Calculated properties

At the r2SCAN level, dilute-limit Al incorporation in YbPdIn$_2$ (space group #63) (remark: it replaces In) shows a solution energy at the solubility limit of 0.30 eV and a ΔV on adding the solute of -6.4 Å³ per solute atom.

According to r2SCAN, dilute-limit Cr incorporation in EuCo$_2$As$_2$ (space group #139) (remark: it replaces Co) has a solution energy at the solubility limit of 0.38 eV, a ΔV on adding the solute of 4.7 Å³ per solute atom and an impurity moment μ$_{imp}$ of -2.9 μ_B.